Mo2VRh [P4/mmm]
functional: PBEsol
resistivity times mean free path, ρλ (mean over directions): 7.864 10⁻¹⁶ Ω m²
resistivity times mean free path, ρλ (in the basal plane): 7.628 10⁻¹⁶ Ω m²
resistivity times mean free path, ρλ (along c): 8.383 10⁻¹⁶ Ω m²
Poisson's ratio (Hill average): 0.377
longitudinal speed of sound in a polycrystal: 5.932 km/s
transverse speed of sound in a polycrystal: 2.638 km/s